Calculated properties

Within PET-OMAD-S+D3(BJ) (machine-learned potential), InTe (R-3m) is found to have a unit cell volume (hexagonal axes, Z = 6) of 394.9 Å³. ZrSnO₃ (R-3, #148) was studied in r2SCAN, where its unit cell volume (hexagonal axes, Z = 6) equals 546.6 Å³. Rb₂BaMgSb₂ (P-4m2, #115) was studied in revTPSS, where its unit cell volume (6 atoms) equals 254.0 Å³. Within MACE-MPA-0 (machine-learned potential), BaMgLa2O5 (Immm) is found to have a unit cell volume (Z = 2) of 285.0 Å³ and a volume per atom of 15.84 Å³. Within HSE06, WMo₅ (Cmmm, #65) is found to have a unit cell volume (Z = 2) of 185.8 Å³. LaGaOSe₂ (Pbcm, #57) was studied in BEEF-vdW, where its unit cell volume (20 atoms) equals 421.6 Å³. Within MACE-MPA-0 (machine-learned potential), NbVO₅ (Cm, #8) is found to have a volume of the conventional unit cell (14 atoms) of 191.9 Å³. Within PET-MAD-S 1.6 (machine-learned potential), Sr₅CaZn₆ (Cmmm, #65) is found to have a volume of the unit cell of 681.3 Å³ and a number of formula units Z of 2. Within r²SCAN+rVV10, Al19O24 (R-3) is found to have a cell volume V (hexagonal axes, 129 atoms) of 1179 Å³. PdCu2Te6 (P-31m) was studied in r2SCAN, where its unit-cell volume (9 atoms) equals 216.5 Å³. Within CHGNet 0.3.0 (machine-learned potential), Fe₂CoPd (P4/mmm, #123) is found to have a unit-cell volume of 50.41 Å³ and a number of formula units Z of 1. Within r2SCAN, Co₅NiPt₂ (P2/m, #10) is found to have a volume of the conventional unit cell of 193.0 Å³ and a number of formula units Z of 2. Ir₂AgCuAl₁₂ (P3m1, #156) was studied in r2SCAN, where its unit-cell volume (Z = 1) equals 256.3 Å³. BaPb3F8 (Pm) was studied in PBE0, where its cell volume V (Z = 1) equals 204.4 Å³ and its volume per atom equals 17.03 Å³. Within HSE06, LaIr₃Zn₂ (P6/mmm, #191) is found to have a unit cell volume (6 atoms) of 104.5 Å³. NaCdPO4 (Fdd2) was studied in r²SCAN+rVV10, where its volume of the unit cell (56 atoms) equals 1014 Å³. HfZrS4 (Pmmn) was studied in PBE, where its unit cell volume equals 247.8 Å³ and its number of formula units Z equals 2. Within MACE-MPA-0 (machine-learned potential), NbNO (I4₁md, #109) is found to have a volume of the unit cell (12 atoms) of 162.4 Å³. Ta₃NbW₃ (Amm2, #38) was studied in PBEsol (remark: doubtful: it relaxed to a cell whose proportions differ from the given one's by over 8%), where its volume of the unit cell (Z = 4) equals 465.7 Å³. CuAl₂O₄ (copper(II) aluminate) (I4₁/amd, #141) was studied in r²SCAN+U, where its cell volume V equals 261.5 Å³ and its number of atoms in the cell equals 28. Within Stillinger-Weber (force field), Cd₂ZnSe₃ (I-4m2, #119) is found to have a cell volume (Z = 2) of 311.2 Å³. Within r2SCAN, Ba5Bi6O18 (R3m) is found to have a volume of the unit cell (hexagonal axes, 87 atoms) of 1369 Å³. MnFePtAl (F-43m, #216) was studied in PBEsol, where its cell volume (16 atoms) equals 203.0 Å³. cubic K3Bi (Fm-3m) was studied in LDA, where its unit cell volume equals 572.2 Å³ and its number of atoms in the cell equals 16.